{"compound": "Pd8AuAl2", "space_group": "#12", "method": "r²SCAN", "DOS at the Fermi level (SOC included) [per eV per atom]": 0.42}
{"compound": "kyawthuite (BiSbO4)", "space_group": "#15", "system": "O_i, at the defect's most favorable μ limit", "method": "r2SCAN with HSE06 band edges", "formation energy (charge +1, Fermi level at VBM) [eV]": 1.81, "formation energy (charge 0, Fermi level at VBM) [eV]": 3.52, "formation energy (charge -1, Fermi level at VBM) [eV]": 6.57}